Simulation summary

Task: estimate the DFT (r2SCAN) result for the Co-Pd-Sn compound Co$_{2}$PdSn$_{4}$ (R$\bar{3}$m) (+1.5% (0001) biaxial strain).
Answer: electronic DOS in a window of about ±0.2 eV centered on the Fermi energy 0.612 states/eV per atom, strain-induced change in total energy 4.937 meV per atom and half-trace of the in-plane stress tensor (compression negative) 2.722 GPa

Task: estimate the DFT (r2SCAN) result for the W-Cr-Co-Ir compound WCrCoIr (Pmmm).
Answer: Curie–Weiss θ 434 K

Q: What does DFT (r2SCAN) give for the Rh-Ir-Zn-In compound RhIrZnIn (F$\bar{4}$3m)?
A: The σ$_{abs}$/V for a small spherical nanoparticle in water at λ = 400–700 nm is 18 μm²/μm³ and the σ$_{abs}$/V for a small spherical nanoparticle in water at λ = 700–1350 nm is 7.2 μm²/μm³.

Task: estimate the DFT (PBEsol) result for Ag$_{2}$ZnZrTe$_{4}$ (silver zinc zirconium telluride) (I$\bar{4}$).
Answer: compression modulus 48 GPa